DFT results

With DFT (r2SCAN), we obtain for Mg4Rh7As6 (Im-3m) a permittivity at 633 nm (ε2) of 27.

Calculations on Ni₂RuIrAl₄ (R3̄m, no. 166) with DFT (r2SCAN) yield a permittivity at 633 nm (ε1) of -2.3 and a permittivity at 633 nm (ε2) of 13.

With DFT (r2SCAN), we obtain for CaScGa$_{2}$ (Amm2, #38) a permittivity at 633 nm (ε1) of -1.2 and a permittivity at 633 nm (ε2) of 19.

With DFT (r2SCAN), we obtain for YbIrGe (Pnma, #62) a permittivity at 633 nm (ε1) of 1.8 and a permittivity at 633 nm (ε2) of 15.

With DFT (r2SCAN), we obtain for Y$_{3}$RhPt$_{2}$ZnIn$_{2}$ (Amm2, #38) a permittivity at 633 nm (ε1) of -0.66 and a permittivity at 633 nm (ε2) of 12.

With DFT (r2SCAN), we obtain for Ca$_{2}$In$_{5}$Sn (Pbam, #55) a permittivity at 633 nm (ε1) of -26 and a permittivity at 633 nm (ε2) of 16.

With DFT (r2SCAN), we obtain for BaPdIn (P2$_{1}$3, #198) a permittivity at 633 nm (ε1) of -2.9 and a permittivity at 633 nm (ε2) of 18.

Calculations on YAg$_{5}$Al$_{2}$ (Immm, #71) with DFT (r2SCAN) yield a permittivity at 633 nm (ε1) of -9.5 and a permittivity at 633 nm (ε2) of 8.7.

With DFT (r2SCAN), we obtain for CrCuAu6 (P4/mmm) a permittivity at 633 nm (ε1) of -11 and a permittivity at 633 nm (ε2) of 10.

Calculations on La$_{2}$Cu$_{3}$Zn$_{4}$Ga (P$\bar{4}$m2, #115) with DFT (r2SCAN) yield a permittivity at 633 nm (ε1) of -12 and a permittivity at 633 nm (ε2) of 16.

Calculations on La$_{3}$NiPt$_{2}$ZnSn$_{2}$ (Amm2, #38) with DFT (r2SCAN) yield a permittivity at 633 nm (ε1) of -2.6 and a permittivity at 633 nm (ε2) of 19.

With DFT (r2SCAN), we obtain for Sr$_{2}$Ag$_{3}$Al (Cm, #8) a permittivity at 633 nm (ε1) of -8.2 and a permittivity at 633 nm (ε2) of 15.

Calculations on Y2ScAu3 (P4/mmm) with DFT (r2SCAN) yield a permittivity at 633 nm (ε1) of -3.4 and a permittivity at 633 nm (ε2) of 5.9.

Calculations on Sc$_{4}$RhPd$_{2}$In (R$\bar{3}$m, #166) with DFT (r2SCAN) yield a permittivity at 633 nm (ε1) of -1.8 and a permittivity at 633 nm (ε2) of 9.1.

Calculations on La$_{2}$Pd$_{6}$Zn (P$\bar{3}$m1, #164) with DFT (r2SCAN) yield a permittivity at 633 nm (ε1) of 6.3 and a permittivity at 633 nm (ε2) of 21.

With DFT (r2SCAN), we obtain for Ca2NpIr3 (R-3m) a permittivity at 633 nm (ε1) of 8.0 and a permittivity at 633 nm (ε2) of 21.

With DFT (r2SCAN), we obtain for BaCaAu$_{2}$In$_{2}$ (P$\bar{3}$m1, #164) a permittivity at 633 nm (ε1) of -4.2 and a permittivity at 633 nm (ε2) of 18.

With DFT (r2SCAN), we obtain for Ag3Zn2Ga (Cmcm) a permittivity at 633 nm (ε1) of -24 and a permittivity at 633 nm (ε2) of 21.

Calculations on Y$_{3}$Sc (P$\bar{6}$m2, #187) with DFT (r2SCAN) yield a permittivity at 633 nm (ε1) of 0.08 and a permittivity at 633 nm (ε2) of 20.

With r2SCAN+rVV10, we obtain for Sr4AuBi2 (R-3m) a permittivity at 633 nm (ε1) of 9.3 and a permittivity at 633 nm (ε2) of 6.5.

With DFT (r2SCAN), we obtain for CaAu$_{2}$In$_{4}$ (Cmmm, #65) a permittivity at 633 nm (ε1) of -25 and a permittivity at 633 nm (ε2) of 25.

Calculations on Sc4Pt3Zn (R-3m) with DFT (r2SCAN) yield a permittivity at 633 nm (ε1) of -5.5 and a permittivity at 633 nm (ε2) of 7.0.

Calculations on Nb3AuSn (P21/m) with DFT (r2SCAN) yield a permittivity at 633 nm (ε1) of 1.0 and a permittivity at 633 nm (ε2) of 26.

Calculations on Ti$_{5}$Al$_{2}$C$_{3}$ (R$\bar{3}$m, #166) with DFT (r2SCAN) yield a permittivity at 633 nm (ε1) of 5.6 and a permittivity at 633 nm (ε2) of 17.